Computed values

CsSbTe2 (space group P21/c) was studied in r2SCAN+rVV10, where its hull distance equals 0.0 meV/atom, its atomisation energy per atom equals 2.79 eV per atom, its theoretical density equals 5.12 g/cc and its ΔEf with SOC equals -0.638 eV per atom.
Ca2AgZn16 (space group R3m) was studied in DFT-r2SCAN, where its occupation n_4d per Ag atom equals 9.9, its band center ε_4d − EF of occupied Ag states equals -5.35 eV, its occupation n_3d per Zn atom equals 10 and its band center ε_3d − EF of occupied Zn states equals -7.76 eV.
Within DFT-r2SCAN, La2Fe2B2C (space group C2/m) is found to have a net magnetic moment μ of 0.00 μB per atom.
Au(001) on a K-terminated KMgF3(001) substrate was studied in r2SCAN+rVV10 with HSE06 band edges, where its barrier height ΦBn equals 5.69 eV.
Holes in NbAs (space group I41md) was studied in r2SCAN with spin–orbit coupling (remark: The undoped crystal's own electrons and holes change the coefficient by 10 μV/K or more up to 10²⁰ per cm³ at 300 K, up to 10²⁰ at 600 K and up to 10²¹ at 900 K, and the second set's often at heavier doping and lower temperature too. Those values, of which some even have their sign reversed, hang on the overlap, and on giving electrons and holes the same relaxation time. r2SCAN can close a real gap. HSE06 gives these bands no gap), where its S at carrier concentration 1e+18 cm⁻³ and T = 900 K equals -9 μV/K, its S at carrier concentration 1e+19 cm⁻³ and T = 900 K equals -8 μV/K, its S at carrier concentration 1e+20 cm⁻³ and T = 900 K equals 7 μV/K and its S at carrier concentration 1e+21 cm⁻³ and T = 900 K equals 64 μV/K.
Experiment gives Nb2Se3 (Mo2S3 type, P21/m) a density of 7.012 g/cm³ (X-ray density, X-ray diffraction). Within DFT-r2SCAN, Nb2Se3 (space group C2/m) is found to have a G of 40.4 GPa, a Young's modulus (Y) of 101 GPa, a lateral contraction ratio ν of 0.24, a theoretical density of 6.76 g/cc, a bulk modulus B of 55.8 GPa and an A^U of 1.7.
Rh6IrPt (space group P4/mmm) (1/1 superlattice) was studied in DFT-r2SCAN, where its theoretical density equals 14.88 g/cc, its mean nearest-neighbour distance equals 2.689 Å, its unit cell dimension a equals 3.827 Å, its cell length c equals 7.659 Å, its mean Pt–neighbor distance (12 nearest neighbors) equals 2.723 Å and its mean Ir–neighbor distance (12 nearest neighbors) equals 2.691 Å.
Na2PdRh2Se6 (space group C2/m) was studied in r2SCAN shifted to the HSE06 gap, where its index of refraction at 589 nm almost perpendicular to the ab-plane equals 2.33, its n (E ∥ b, λ = 589 nm) equals 3.64 and its RI at 589 nm (vibration direction 5° from a) equals 3.97.
Within DFT-r2SCAN, CaMg2Pd (space group Cmcm) is found to have an absolute value of eQV_zz/h at the magnesium nucleus of 4.11 MHz, a highest NQR transition frequency for Mg of 1.09 MHz, an electric field gradient Vzz at Pd of -3.00 ×10²¹ V/m², a palladium electric field gradient (EFG) asymmetry parameter of 0.76, an absolute value of eQV_zz/h at the palladium nucleus of 47.9 MHz and a highest NQR transition frequency for Pd of 13.2 MHz.
Within DFT-r2SCAN, BaScS2F (space group P4/mmm) is found to have a highest polar longitudinal optical phonon frequency of 471 cm⁻¹.
Within r2SCAN+rVV10, YTeCl (space group Pmmn) is found to have a mh* (∥ a) of 0.23 m_0, a hole effective mass along b of 0.57 m_0 and a hole effective mass along c of 13 m_0.
CoGa2GeO6 (space group C2/c) was studied in r2SCAN+U, where its splitting between the top valence band and the next same-spin band equals 0.04 eV.
Within r2SCAN+rVV10, the (001) surface of Ba5As4 (space group Cmce) (2 Ba termination above As, from the bulk band edges) is found to have a surface electron affinity of 1.28 eV.
CaAuSi (space group P-6m2) was studied in DFT-r2SCAN, where its small-sphere absorption in water over the 400–700 nm range equals 26 μm²/μm³ and its small-sphere absorption in water over the 700–1350 nm range equals 11 μm²/μm³.
Er2Cu(SO4)2(TeO3)2 (space group P-1) was studied in r2SCAN+U, where its electric field gradient Vzz at S equals -1.72 ×10²¹ V/m², its sulfur electric field gradient (EFG) asymmetry parameter equals 0.84, its absolute value of eQV_zz/h at the sulfur nucleus equals 2.89 MHz and its highest NQR transition frequency for S equals 1.61 MHz.
Sr3FeSn2O9 (space group P-3m1) was studied in r2SCAN+U, where its calculated VBM–CBM gap equals 0.00 eV.
Within DFT-r2SCAN, BaSrW2O8 (space group I-4m2) is found to have a powder SHG coefficient of 0.07 pm/V, a maximum SHG coefficient d for parallel pump and harmonic polarizations of 0.10 pm/V and a Miller's rule coefficient Δ of 0.010 pm/V.
alpha-Ta5Si3 (space group I4/mcm) was studied in DFT-r2SCAN, where its mean on-site interatomic force constant (IFC) for Ta equals 241 N/m and its mean on-site interatomic force constant (IFC) for Si equals 202 N/m.
CuAlSiSe4 (space group I-4) was studied in DFT (LDA) (remark: doubtful: it includes the strain energy of another functional's geometry), where its E_form equals -0.51 eV per atom.
Within DFT-r2SCAN, Mg4Au3As (space group R-3m) is found to have a real part of the relative permittivity at 633 nm of -18 and an absorptive part ε2 of the complex permittivity for 633 nm light of 14.
1T-SiTe2 was studied in PBEsol with spin–orbit coupling, where its Drude plasma energy equals 3.8 eV, its root-mean-square Fermi velocity equals 0.57 ×10⁶ m/s, its Allen–Dynes logarithmically averaged phonon energy equals 8.5 meV, its root-mean-square phonon energy ħω_2 weighted by electron–phonon coupling equals 14 meV, its λ⟨ω²⟩ equals 160 meV² and its phonon energy ħω where cumulative λ(ω) reaches λ/2 equals 9.5 meV.
Within DFT-HSE06, C15H11NO2 (space group P21) is found to have a calculated VBM–CBM gap of 2.74 eV.
HNO3 (space group P21/c) was studied in r2SCAN+rVV10, where its average Bader volume per N atom equals 5.5 Å^3, its average Bader volume per H atom equals 1.4 Å^3 and its average Bader volume per O atom equals 14.6 Å^3.
Mo2PtAu (space group Cmmm) (at the lattice parameters of Nb2PtAu) was studied in DFT-r2SCAN, where its mean nearest-neighbour distance equals 2.824 Å and its mean bond length between the Mo site and its 12 nearest neighbours equals 2.871 Å.
La4Se3 (space group R-3m) was studied in r2SCAN+rVV10, where its wavelength of the reflectance dip equals 540 nm and its reflectivity at the bottom of the spectral dip equals 24 %.
Within DFT-r2SCAN, ZrW6Mo5 (space group Immm) is found to have an average Bader charge of Zr of 1.21 e, an average Bader charge of W of -0.23 e and an average Bader charge of Mo of 0.04 e.
KMgP (space group P4/nmm) was studied in PET-OMAD-S (machine-learned potential), where its V/N equals 24.5 Å³ per atom.
Y3GeO7 (space group C2221) was studied in DFT-r2SCAN, where its electric field gradient Vzz at Ge equals 4.34 ×10²¹ V/m², its germanium electric field gradient (EFG) asymmetry parameter equals 0.84, its absolute value of eQV_zz/h at the germanium nucleus equals 20.6 MHz and its highest NQR transition frequency for Ge equals 3.22 MHz.
Within DFT-HSE06, Co2Ni2Cu3 (space group Imm2) (-0.5% uniaxial strain along [001]) is found to have a calculated VBM–CBM gap of 0.00 eV.
Within r2SCAN with HSE06 band edges, a native O interstitial (O_i) in Zn3O(SO4)2 (space group P21/m) is found to have a ZPL of the conduction-band-to-defect transition (initial charge state -1) of 2.49 eV, a structural relaxation energy after a defect of charge -1 captures an electron of 1.73 eV, an average vibrational quantum for electron capture by a centre of charge -1 of 79 meV, a lower bound on the electron–phonon coupling strength (Huang–Rhys S) for electron capture at defect charge -1 of 21.9 and a classical barrier for nonradiative electron capture in the -1 charge state of 0.08 eV.
The (0001) surface of Mg4Cu2Zn (space group R-3m) (thickness t = 21.1 Å) was studied in DFT-PBEsol, where its surface formation energy equals 0.91 J/m^2.
Within r2SCAN+U, NiMnP2O7 (space group C2) is found to have a G of 57.6 GPa, a Young's modulus (Y) of 152 GPa, a lateral contraction ratio ν of 0.32, a theoretical density of 3.97 g/cc, a bulk modulus B of 135 GPa and an A^U of 0.96.